Simulation summary

Compound & Symmetry & Method & Absorption of a small sphere in water (400 to 700 nm) [μm²/μm³] & Absorption of a small sphere in water (700 to 1350 nm) [μm²/μm³] \\
\hline
In$_{6}$AuGe$_{2}$ & P$\bar{6}$2m, no. 189 & r2SCAN meta-GGA & 6.5 & 1.9 \\
IrCeSi$_{3}$ & I4mm, no. 107 & r2SCAN meta-GGA & 12 & 4.1 \\
Cu$_{9}$Sc$_{2}$Y & R$\bar{3}$m, no. 166 & r2SCAN meta-GGA & 25 & 4.0 \\
AlMg & I4$_{1}$/a, no. 88 & r2SCAN meta-GGA & 6.1 & 2.3 \\